- Sr2MnZnO2Te2 (Cm, No. 8): r2SCANh cell volume 381.3 Å³, number of atoms in the cell 16, volume per atom 23.83 Å³